Calculated properties

With DFT (PBEsol), we obtain for AuP3O8 (C2/m, #12) (remark: doubtful: two programs disagree under PBEsol) a k at 193 nm of 0.389.
Calculations on Ga4SeTe5 (Imm2, #44) with SevenNet-l3i5 (machine-learned potential) yield a minimum optical phonon frequency ω_min at the Γ point (imaginary modes negative) of -98.88 1/cm.
With DFT (r2SCAN), we obtain for VWP2 (P-3m1, #164) (remark: metallic, and in good metals electrons carry most of the heat) an electronic thermal conductivity κe at 300 K estimated using the Wiedemann-Franz law of 35 W m⁻¹ K⁻¹, a K/G of 1.38, a longitudinal sound velocity of 6.88 km s⁻¹, a sound velocity vT (shear mode) of 4.18 km s⁻¹, an average elastic wave velocity vm of 4.61 km s⁻¹, a Debye temperature (ΘD) of 573 K and a minimum lattice thermal conductivity of 1.5 W m⁻¹ K⁻¹.
Calculations on Mn4ZnC2P (P-6m2, #187) with DFT (r2SCAN) yield a reflectivity (450 nm) of 48 %, a reflectivity (550 nm) of 53 %, a reflectivity (633 nm) of 56 % and a reflectivity (650 nm) of 56 %.
With r2SCAN+rVV10, we obtain for Tl5Te2Br (I4/mcm, #140) an effective mass of conduction electrons within the a–b plane of 0.26 m₀ and a c-axis electron effective mass of 0.21 m₀.
Calculations on F-43m SiGe(110) on I4/mcm AgAuF4(110) with r2SCAN+rVV10 yield an ideal work of separation of 2.50 J/m^2, a minimum distance across the interface d_min of 1.62 Å and a potential step due to the interface dipole of -0.86 eV.
With r2SCAN+rVV10, we obtain for Cs2RuO3 (P-62c, #190) a max. atomic-sphere spin moment ms of 0.87 μB, an average spin splitting in the highest 1 eV of occupied states of 0.000 eV, a mean spin splitting ⟨ΔEs⟩ of the empty bands (lowest 1 eV) of 0.00 eV and a min E(other magnetic orders) − min E(altermagnetic orders) of 0.1 meV per magnetic atom.
Calculations on Sn4SSe7 (P3m1) with rVV10 yield a C33 of 32.66 GPa, a C44 of 9.10 GPa and a Poisson's ratio νH in the Hill approximation of 0.290.
Calculations on Ga2SeO6 (P42/mnm, #136) with hybrid DFT (HSE06) yield a computed energy band gap of 2.4 eV.
With r2SCAN + spin-orbit coupling, we obtain for Tl3SbS4 (P-1, #2) an intrinsic σ/τ at 900 K of 0.00084 ×10¹⁸ per Ω m s.
Calculations on Ba2PtInO6 (Fm-3m, #225) with DFT (r2SCAN) yield a site-averaged Pt spin moment (incl. induced contributions) of 0.99 μB.
With DFT (PBEsol), we obtain for Ti4NbCo (P4/mmm, #123) a bulk elastic modulus of 145 GPa.